Calculations on Ba2SrV2O8 in P-1 with a learned potential, which relaxed it where DFT didn't yield an equilibrium volume predicted by a machine-learned interatomic potential of 14.97 Å3/atom, a formation energy of the structure optimised solely with a machine-learnt potential of -3.096 eV atom⁻¹ and an energy above hull after MLIP-only relaxation of 3 meV atom⁻¹.

Calculations on ZrV2P in No. 63 with a learned potential, which relaxed it where DFT didn't yield an equilibrium volume predicted by a machine-learned interatomic potential of 15.13 Å3/atom, a formation energy of the structure optimised solely with a machine-learnt potential of -0.855 eV atom⁻¹ and an energy above hull after MLIP-only relaxation of 50 meV atom⁻¹.

With a learned potential, which relaxed it where DFT didn't, we obtain for LuTc3B2 in No. 191 an equilibrium volume predicted by a machine-learned interatomic potential of 13.35 Å3/atom, a formation energy of the structure optimised solely with a machine-learnt potential of -0.263 eV atom⁻¹ and an energy above hull after MLIP-only relaxation of 178 meV atom⁻¹.

Calculations on Mg5Ni2Ge in I4/mcm with a learned potential, which relaxed it where DFT didn't yield an equilibrium volume predicted by a machine-learned interatomic potential of 17.75 Å3/atom, a formation energy of the structure optimised solely with a machine-learnt potential of -0.159 eV atom⁻¹ and an energy above hull after MLIP-only relaxation of 77 meV atom⁻¹.

With a learned potential, which relaxed it where DFT didn't, we obtain for V2SiN4 in No. 227 an equilibrium volume predicted by a machine-learned interatomic potential of 9.24 Å3/atom, a formation energy of the structure optimised solely with a machine-learnt potential of -0.882 eV atom⁻¹ and an energy above hull after MLIP-only relaxation of 223 meV atom⁻¹.

Calculations on AuTaSbTe4 in No. 63 with a learned potential, which relaxed it where DFT didn't yield an equilibrium volume predicted by a machine-learned interatomic potential of 28.39 Å3/atom, a formation energy of the structure optimised solely with a machine-learnt potential of -0.159 eV atom⁻¹ and an energy above hull after MLIP-only relaxation of 102 meV atom⁻¹.

Calculations on NiTcO3 in No. 161 with a learned potential, which relaxed it where DFT didn't yield an equilibrium volume predicted by a machine-learned interatomic potential of 10.30 Å3/atom, a formation energy of the structure optimised solely with a machine-learnt potential of -1.351 eV atom⁻¹ and an energy above hull after MLIP-only relaxation of 68 meV atom⁻¹.

With a learned potential, which relaxed it where DFT didn't, we obtain for LaCo2H6 in P6/mmm an equilibrium volume predicted by a machine-learned interatomic potential of 8.26 Å3/atom, a formation energy of the structure optimised solely with a machine-learnt potential of -0.335 eV atom⁻¹ and an energy above hull after MLIP-only relaxation of 26 meV atom⁻¹.

With a learned potential, which relaxed it where DFT didn't, we obtain for Lu2RuPd in Fm-3m an equilibrium volume predicted by a machine-learned interatomic potential of 18.74 Å3/atom, a formation energy of the structure optimised solely with a machine-learnt potential of -0.749 eV atom⁻¹ and an energy above hull after MLIP-only relaxation of 36 meV atom⁻¹.

With a learned potential, which relaxed it where DFT didn't, we obtain for Ni3SnP6 in No. 15 an equilibrium volume predicted by a machine-learned interatomic potential of 16.57 Å3/atom, a formation energy of the structure optimised solely with a machine-learnt potential of -0.312 eV atom⁻¹ and an energy above hull after MLIP-only relaxation of 77 meV atom⁻¹.

With a learned potential, which relaxed it where DFT didn't, we obtain for LaRu2H6 in P6/mmm an equilibrium volume predicted by a machine-learned interatomic potential of 9.26 Å3/atom, a formation energy of the structure optimised solely with a machine-learnt potential of -0.192 eV atom⁻¹ and an energy above hull after MLIP-only relaxation of 151 meV atom⁻¹.

Calculations on NaCuFe2O4 in No. 4 with a learned potential, which relaxed it where DFT didn't yield an equilibrium volume predicted by a machine-learned interatomic potential of 14.12 Å3/atom, a formation energy of the structure optimised solely with a machine-learnt potential of -1.472 eV atom⁻¹ and an energy above hull after MLIP-only relaxation of 104 meV atom⁻¹.